We ran DFT-PBE on CdI3Br [Fddd, No. 70] and found that its unit cell volume is 11470 Å³ and its number of formula units Z is 16. When MgZr3N4 [I4/mmm, No. 139] is calculated with DFT-r2SCAN, the conventional cell volume (Z = 2) is 186.8 Å³. We ran DFT-r2SCAN on WAlCN [Pnnm, No. 58] and found that its volume of the unit cell is 150.1 Å³, its number of formula units Z is 4 and its volume per atom is 9.380 Å³. We ran DFT-r2SCAN on α-PbO2-type ZnF2 and found that its unit cell volume is 136.0 Å³ and its number of atoms in the cell is 12. We ran DFT-PBEsol on In5Te3S2 [I4/mmm, No. 139] and found that its conventional cell volume is 531.2 Å³ and its number of formula units Z is 2. We ran DFT-r2SCAN on Sc2SbAsO6 [R3m, No. 160] and found that its conventional cell volume (hexagonal axes) is 440.4 Å³ and its number of formula units Z is 3. We ran DFT-r2SCAN on WRuO4 [Cmmm] and found that its unit cell volume (12 atoms) is 131.1 Å³ and its volume per atom is 10.93 Å³. We ran DFT-PBEsol on AgCu4Al2 [I4/mmm, No. 139] and found that its unit cell volume (14 atoms) is 180.6 Å³. We ran DFT-PBEsol on TiVGe [I4/mmm, No. 139] and found that its unit cell volume (12 atoms) is 176.6 Å³. When V8CrMn2 [C2/m] is calculated with DFT-r2SCAN, the unit cell volume (22 atoms) is 282.9 Å³ and the volume per atom is 12.86 Å³. When HfW2C3 [P63/mmc, No. 194] is calculated with DFT-r2SCAN, the cell volume is 131.0 Å³, the number of formula units Z is 2 and the volume per atom is 10.92 Å³. We ran DFT-HSE06 on Ba2CdF6 [P-3m1, No. 164] and found that its cell volume (9 atoms) is 145.8 Å³. We ran r²SCAN+D4 on (C7H13N)(CBr4) [R3m, No. 160] and found that its cell volume V (hexagonal axes) is 980.5 Å³ and its number of formula units Z is 3. We ran WC on CaAuCu4 [F-43m, No. 216] and found that its cell volume V is 352.0 Å³ and its number of formula units Z is 4. When CaCu4S3 [Cmcm] is calculated with DFT-r2SCAN, the conventional cell volume is 523.2 Å³ and the number of atoms in the cell is 32. When CsF [P63/mmc, No. 194] is calculated with r²SCANh, the volume of the conventional unit cell is 106.2 Å³ and the number of formula units Z is 2.